CaCu2S2 (space group I41/amd), compare: structure by GGA-PBEsol → GGA-PBEsol bandgap E_g 1.41 eV
CdMg3S4 (space group Pmn21, orthorhombic), compare: mixture by GGA-PBEsol → GGA-PBEsol bandgap E_g 2.71 eV
GeHf3O8 (space group Pca21, orthorhombic), compare: mixture by GGA-PBEsol → GGA-PBEsol bandgap E_g 3.37 eV
CuTe6Zr3 (space group P31m, trigonal), compare: mixture by GGA-PBEsol → GGA-PBEsol bandgap E_g 0.00 eV